formula; space group; theory; result
BaSrSn2Se6; No. 44; DFT-r2SCAN; "volume of the conventional unit cell 581.4 Å³; number of atoms in the cell 20"
A15 V3As; -; PET-OMAD-S (machine-learned potential); cell volume V (Z = 2) 102.3 Å³